First-principles data

According to DFT (LDA), PbPu in Cmmm has a V/N of 25.5 Å^3/atom. At the MACE-MPA-0+D3(BJ) (machine-learned potential) level, ordered Ga$_{0.4}$Al$_{0.6}$As$_{0.6}$Sb$_{0.4}$ in Imm2 ((001) biaxial strain, ε$_∥$ = +3%, ε$_⊥$ = 0) (remark: without LO-TO splitting) shows a top zone-centre optical mode of 312 cm⁻¹. At the MS-PBEl level, In2S in Cmcm (remark: doubtful: it includes the strain energy of another functional's geometry) shows a ΔE$_f$ of -0.22 eV/atom. At the r2SCAN+rVV10 level, IrLaCa$_2$ in Cmcm shows a wavelength of the reflectance dip of 480 nm and a reflectivity at the dip wavelength of 42 %.